Simulation summary

Au2Cs3I7 (I4/mmm); r2SCAN+rVV10; DOS at EF with SOC: 0.15 per eV per atom
Hg2SeS (P3m1); r2SCAN+rVV10; DOS at EF with SOC: 0.00 per eV per atom
MnHf3Te8 (R-3m); r2SCAN+rVV10; DOS at EF with SOC: 0.30 per eV per atom
HgCu2GeTe2Se2 (Fmm2); r2SCAN+rVV10; DOS at EF with SOC: 0.02 per eV per atom
AgOs4Zr5 (P4/mmm); r2SCAN meta-GGA; DOS at EF with SOC: 0.40 per eV per atom
Pt4NiBa2Ge3 (P-4m2); r2SCAN meta-GGA; DOS at EF with SOC: 0.55 per eV per atom
IrNi3La2Si4 (P4mm); r2SCAN meta-GGA; DOS at EF with SOC: 0.58 per eV per atom; SOC-corrected cohesive energy: 5.47 eV atom⁻¹
SnIn2Ni3 (P6/mmm); r2SCAN meta-GGA; DOS at EF with SOC: 0.59 per eV per atom